We ran hybrid DFT (HSE06) on monoclinic RbAg3Se2 [C2/m] and found that its calculated lowest direct bandgap is 0.87 eV. We ran hybrid DFT (HSE06) on HgTh2N2Se2 [P-4m2] and found that its calculated lowest direct bandgap is 1.35 eV, its mass per unit volume is 9.00 g/cm³ and its energy above the convex hull of competing phases is 38 meV atom⁻¹. We ran HSEsol on monoclinic Zr4I5Br3 [Pm] and found that its calculated lowest direct bandgap is 0.78 eV, its mass per unit volume is 5.60 g/cm³ and its energy above the convex hull of competing phases is 29 meV atom⁻¹. We ran hybrid DFT (HSE06) on Cs3RbTe2 [Pmc21] and found that its calculated lowest direct bandgap is 2.58 eV.